At the r²SCAN level, Sr2Nb5O9 (strontium niobium oxide) in P4/mmm, #123 shows a total magnetic moment per formula unit of 0.00 μB.

At the GGA-PBEsol level, In2TiAlSb2P2 in P1, #1 (remark: another spin order may be lower) shows a magnetic moment of 0.90 μB per formula unit.

At the HSE level, Bi3GaS6 (bismuth gallium sulfide) in Cmc21, #36 shows a magnetic moment of 0.00 μB/formula unit.

According to r²SCAN, CrFe2Rh intermetallic in I4/mmm, #139 (remark: doubtful) has a total magnetic moment of 2.82 μB per formula unit.

At the GGA-PBE level, MnZnS2 (manganese zinc sulfide) in P4/mmm, #123 (remark: another spin order may be lower) shows a total magnetic moment per formula unit of 4.74 μB.

At the B3LYP level, SnGeO4 in Cmmm shows a total spin moment of 0.00 μB per formula unit.

According to r²SCAN, Ti8Sb (titanium antimonide) in I4/mmm, #139 has a net magnetic moment of 0.00 μB/formula unit.

According to r²SCAN, Cr2C (chromium carbide) in R-3m, #166 has a magnetic moment of 0.00 μB/formula unit.

At the HSEsol level, LaAcSe2I2 in R-3m, #166 shows a magnetic moment of 0.00 μB/formula unit.

According to r²SCAN, LiCu2PS4 in I-42m, #121 has a magnetic moment of 0.00 μB/formula unit.

According to r²SCAN+rVV10, InAlSe3 (indium aluminum selenide) in P61, #169 has a net magnetic moment of 0.00 μB per formula unit.

At the HSE level, Ho2TeSe2 in Fddd (remark: 4f moments left out) shows a total spin moment of 0.00 μB per formula unit.